Calculations on the Mössbauer hyperfine parameters of 189Os in Rb2K3OsO6 [C2/m] with r²SCAN yield an Os IS (vs. 189Ir source) of -1.67 mm/s.